{"formula": "Fe3Co2Pt4", "sg": "C2/m", "xc": "DFT-r2SCAN", "energy above the convex hull [meV atom⁻¹]": 40, "cohesive energy (E_coh) [eV per atom]": 5.39, "density of states at the Fermi energy [per eV per atom]": 0.47, "unenhanced Sommerfeld coefficient γ [mJ/(mol K²)]": 10.08, "density [g cm⁻³]": 14.57, "formation energy per atom including spin-orbit coupling [eV per atom]": -0.244}
{"formula": "Cr4AlGeC2", "sg": "P-6m2", "xc": "DFT-r2SCAN", "energy above the convex hull [meV atom⁻¹]": 12, "density of states at the Fermi energy [per eV per atom]": 0.47, "unenhanced Sommerfeld coefficient γ [mJ/(mol K²)]": 8.88, "density [g cm⁻³]": 6.06}
{"formula": "Sc6SbSe2S3", "sg": "C2/m", "xc": "DFT-r2SCAN", "energy above the convex hull [meV atom⁻¹]": 62, "cohesive energy (E_coh) [eV per atom]": 5.21, "density of states at the Fermi energy [per eV per atom]": 0.44, "unenhanced Sommerfeld coefficient γ [mJ/(mol K²)]": 12.4, "density [g cm⁻³]": 4.52, "formation energy per atom including spin-orbit coupling [eV per atom]": -1.826}
{"formula": "CoNiSb6", "sg": "C2/m", "xc": "DFT-r2SCAN", "energy above the convex hull [meV atom⁻¹]": 16, "cohesive energy (E_coh) [eV per atom]": 3.21, "density of states at the Fermi energy [per eV per atom]": 0.40, "unenhanced Sommerfeld coefficient γ [mJ/(mol K²)]": 7.44, "density [g cm⁻³]": 7.42, "formation energy per atom including spin-orbit coupling [eV per atom]": -0.123}